At the LDA level, Br1 I1 Nb1 O1 (P1) (remark: doubtful) shows an enthalpy of mixing ΔH$_{mix}$ from the C2 end members NbOBr$_2$ and NbOI$_2$ of 4.456 meV/atom.